DFT results

| compound | space group | theory | result |
|---|---|---|---|
| V12Cr | #166 | r²SCAN | principal EFG component V_zz at the Cr site 3.43 ×10²¹ V/m²; EFG asymmetry parameter η at the Cr site 0.00; magnitude of the Cr quadrupole coupling constant 12.4 MHz; highest ν_NQR(Cr) 6.22 MHz |
| CsLiFeCrV2O9 | P21/m | HSE | computed bandgap 2.79 eV |
| Nb5Mn | P4/mmm | PBEsol+DMFT | largest persistent d-electron local moment in the paramagnet 0.321 μ_B; maximum equal-time d-shell moment 2.002 μ_B; quasi-particle mass in units of the bare band mass 1.175 |
| Ti3AlN (100) (Pm-3m)/ScF3 (100) (Pm-3m) stack | - | r2SCAN+rVV10 | minimum distance across the interface d_min 1.98 angstrom; interface dipole barrier -1.17 eV |
| SrCoN3 | #12 | r2SCAN with spin–orbit coupling | magnetic anisotropy constant K 0.078 MJ/m³; magneto-crystalline anisotropy energy E_MCA 0.040 meV per magnetic atom |
| NaTl2V3F12 | R-3m | r2SCAN+U | electron effective mass in the ab plane 4.0 m₀; conduction-band effective mass along c 13 m₀ |
| CaV2Ru3 | P4/mmm | r²SCAN | Im ε_inter at ħω = 3 eV 25; Im ε_inter at ħω = 5 eV 8.9 |
| C18H30Ag6N4O18S2 | #2 | r2SCAN+rVV10 | closest Ag–N contact distance 2.15 angstrom; closest Ag–O contact distance 2.15 angstrom |